DFT results

Q: What does r²SCAN give for Mo₈W₂Ta (C2/m)?
A: The volume of the conventional unit cell is 349.1 Å³, the number of formula units Z is 2 and the volume per atom is 15.87 Å³.

Q: What does AM05 give for CrB-type VB (Cmcm)?
A: The cell volume (Z = 4) is 70.80 Å³ and the volume per atom is 8.851 Å³.